Computed values

* Cs2BeGeSe4 (Fddd): r2SCAN+rVV10 E_f -1.0 eV atom⁻¹
* Ca2TiSnO6 (P2_1/c): r2SCAN E_f -3.0 eV atom⁻¹
* Nb2W2C3 (I4/mmm): SevenNet-0 (machine-learned potential) E_f -0.3 eV atom⁻¹
* Li3MnOF3 (P4/nmm): r2SCAN+U E_f -2.8 eV atom⁻¹
* CsFeZnP2 (P2_1/c): r2SCAN+rVV10 E_f -0.5 eV atom⁻¹
* InAl2As2Sb (I-4m2): PET-OMAD-S (machine-learned potential) E_f -0.2 eV atom⁻¹
* SrZn2As2 (P-3m1): r2SCAN+rVV10 E_f -0.8 eV atom⁻¹
* MgHgCd2 (I4/mmm): r2SCAN E_f -0.1 eV atom⁻¹
* Tl2Mg3Cl6 (P-3m1): r2SCAN+rVV10 E_f -1.8 eV atom⁻¹
* KNa2Sb (Fm-3m): HSE06 E_f -0.5 eV atom⁻¹
* GeSiS4 (P-42c): r2SCAN+D4 E_f -0.5 eV atom⁻¹
* KLiBi2 (P4/mmm): r2SCAN E_f -0.4 eV atom⁻¹
* Na7LiSe4 (P-43m): PBEsol E_f -1.0 eV atom⁻¹
* Na2HgSn (P6_3/mmc): r2SCAN E_f -0.3 eV atom⁻¹
* HfNbC2 (I4_1/amd): PBEsol E_f -0.8 eV atom⁻¹
* NaCaN2 (Imm2): r2SCAN E_f -0.3 eV atom⁻¹
* In3BSb4 (P-43m): PBEsol E_f 0.2 eV atom⁻¹
* BaNiP2 (Cmcm): r2SCAN E_f -0.9 eV atom⁻¹
* LaN2 (C2/c): PBE E_f -0.9 eV atom⁻¹
* HfIrSn (F-43m): r2SCAN E_f -0.8 eV atom⁻¹
* NaBa2BiH2 (Pnma): r2SCAN E_f -0.7 eV atom⁻¹
* LiMn2O2(PO4) (P-1): r2SCAN+U E_f -2.3 eV atom⁻¹
* Sb5As3O12 (P1): PBE E_f -1.3 eV atom⁻¹
* vanadium monoxide (Pmmn): PBE E_f -1.7 eV atom⁻¹; vs experiment: VO (face-centred cubic, Fm-3m): formation enthalpy = -431.8 kJ/mol (298 K)